Simulation summary

1. tetragonal CaLaAlO$_{4}$ (space group I4mm), 300 K: r²SCAN κ$_{L}$ 6.8 W m-1 K-1, κ$_{lat}$ without phonon-isotope scattering 6.8 W m-1 K-1, polycrystalline lattice thermal conductivity (100 nm grain size) 4.9 W m-1 K-1, phonon thermal diffusivity D$_{ph}$ 2.5 mm²/s, C$_{V}$ 2.68 MJ/(m³ K), C$_{v}$-weighted anharmonic phonon linewidth as % of frequency 2.9
2. tetragonal SrZn$_{2}$Ge$_{2}$ (space group P4/nmm): r²SCAN Zn 3d PDOS per atom integrated over occupied states 10, centroid of the occupied Zn 3d PDOS (E$_{F}$ = 0) -7.76 eV, Ge 4s PDOS per atom integrated over occupied states 1.7, centroid of the occupied Ge 4s PDOS (E$_{F}$ = 0) -8.58 eV, Ge 4p PDOS per atom integrated over occupied states 3.8, centroid of the occupied Ge 4p PDOS (E$_{F}$ = 0) -2.87 eV
3. Li2CoSi2O6 (space group Fdd2): HSE06 largest magnitude of the magnetisation integrated over one Co-centred atomic sphere 2.51 μB
4. tetragonal YPd$_{8}$ (space group I4/mmm): r²SCAN maximum ρλ over the transport axes 10.8 ×10⁻¹⁶ Ω m²
5. RbLiSeF6 (space group P312): HSE06 theoretical bandgap energy 5.66 eV
6. ZrSnS$_{4}$, 2D form: r2SCAN+rVV10 CBM depth below vacuum 6.29 eV
7. hexagonal Sc$_{7}$Rh$_{3}$ (space group P6$_{3}$mc): r²SCAN Sc 3d PDOS per atom integrated over occupied states 1.8, centroid of the occupied Sc 3d PDOS (E$_{F}$ = 0) -1.82 eV, Rh 4d PDOS per atom integrated over occupied states 8.5, centroid of the occupied Rh 4d PDOS (E$_{F}$ = 0) -3.01 eV
8. orthorhombic RbO$_{2}$Cl (space group Cmcm), (001) biaxial strain, ε = -0.5%: r²SCAN theoretical smallest direct gap 3.434 eV
9. monoclinic CaPb$_{2}$SnSe$_{4}$ (space group P2/m): r2SCAN+rVV10 formation enthalpy -1.01 eV atom⁻¹
10. tetragonal Sr$_{3}$BN$_{3}$ (space group P4/mmm), hydrogen interstitial defect: DD-RSH-CAM transition level ε(+1/0) measured down from the CBM 0.01 eV
11. cubic BaSrNiSbO$_{6}$ (space group F$\bar{4}$3m): PBEsol+DMFT max. long-lived d moment (PM state) 0.673 μB, max. d-shell μ$_{inst}$ 1.389 μB, quasiparticle mass enhancement factor m*/m$_{b}$ 2.443
12. triclinic C$_{10}$H$_{12}$O$_{8}$ (space group P$\bar{1}$): r2SCAN+rVV10 convex hull distance ΔE$_{hull}$ 253 meV per atom, cohesive energy (E$_{coh}$) 4.79 eV atom⁻¹, ρ$_{calc}$ 1.56 g/cm³
13. tetragonal BaYMn$_{2}$O$_{5}$ (space group P4/nmm): r2SCAN+U barium phonon band centre 96 1/cm, yttrium phonon band centre 162 1/cm, manganese phonon band centre 263 1/cm, oxygen phonon band centre 356 1/cm
14. tetragonal Ag$_{4}$Zn$_{3}$ (space group I4/mmm): r2SCAN+rVV10 formation enthalpy -0.03 eV atom⁻¹
15. BeSe2 (space group Pnnm), at 2 GPa: rMS-RPBEl mean atomic volume 17.5 A^3/atom
16. tetragonal Mg$_{2}$TeS (space group I$\bar{4}$2d): r²SCAN bandgap (r2SCAN, SOC not included) 3.17 eV
17. rhombohedral Fe$_{4}$CoIn$_{2}$ (space group R$\bar{3}$m), under uniaxial strain of +0.75% in the [0001] direction: PBEsol+DMFT max. long-lived d moment (PM state) 2.163 μB, max. d-shell μ$_{inst}$ 2.520 μB
18. CsEuCl3 (space group Pm-3m): r2SCAN+rVV10 formation enthalpy -2.62 eV atom⁻¹
19. TaRh5In4 (space group P4/mmm): r²SCAN interband ε$_{2}$ averaged over 800–2500 nm 30
20. hexagonal Hf$_{4}$AlC$_{2}$Se (space group P$\bar{6}$m2): r²SCAN modulus of rigidity 120 GPa, modulus of elasticity 285 GPa, Poisson ratio (ν) 0.19, ρ$_{calc}$ 10.8 g/cm³, hydrostatic bulk modulus 154 GPa, A^U 0.01
21. orthorhombic C$_{6}$H$_{8}$N$_{2}$NiO$_{4}$S (space group Cmcm): HSE06 theoretical bandgap energy 3.83 eV
22. YAuAl (space group Pnma): r²SCAN ε′(633 nm) -4.0, imaginary part of the dielectric function at 633 nm 17
23. cubic K$_{2}$YO$_{6}$I (space group Fm$\bar{3}$m), (001) biaxial strain, ε = +1%: HSE06+BSE exciton binding energy (lowest direct state) 1.260 eV, index of refraction at 589 nm (excitons included) 1.924
24. tetragonal ZrAl$_{3}$(001) on top of hexagonal MoP(10$\bar{1}$0): r2SCAN+rVV10 work of separation 2.91 J/m², closest atomic contact across the interface 2.43 Å, work function of ZrAl$_{3}$ minus that of MoP -1.17 eV